Simulation summary

cubic perovskite NiAgF3 in Pm-3m | GGA-PBEsol (remark: doubtful) | cell volume: 58.94 Å³ | number of formula units Z: 1
monoclinic AgBi2ClS3 in P21/m | PET-OMAD-S (machine-learned potential) | cell volume: 315.8 Å³ | number of formula units Z: 2
trigonal Al3As2Ga3PSb3 in P31m | GGA-PBE | volume of the unit cell (Z = 1): 313.4 Å³
orthorhombic AlAsGaN in Pmm2 | GGA-PBEsol | cell volume V: 64.01 Å³ | number of formula units Z: 1
CsBO2 in C2 | r2SCAN+rVV10 | unit cell volume: 312.0 Å³ | number of formula units Z: 4
tetragonal Al2Mg2Y in I4/mmm | r²SCAN | unit cell volume: 224.5 Å³ | number of atoms in the cell: 10 | volume per atom: 22.45 Å³
Hf3ZrO8 in P-4m2 | RPBE | unit cell volume: 140.0 Å³ | number of atoms in the cell: 12
cubic hafnium oxysulfide in P213 | r²SCAN | unit-cell volume (Z = 4): 182.9 Å³
orthorhombic GaSi7Zr4 in Imm2 | r²SCAN | cell volume: 405.4 Å³ | number of atoms in the cell: 24
distorted-rutile niobium(IV) oxide in I41/a | BEEF-vdW | cell volume: 1161 Å³ | number of formula units Z: 32
alpha-caesium lead bromide | GGA-PBEsol | unit cell volume: 203.5 Å³ | number of atoms in the cell: 5
Au6InSn in Pmmm | r²SCAN | unit-cell volume (8 atoms): 154.1 Å³ | volume per atom: 19.27 Å³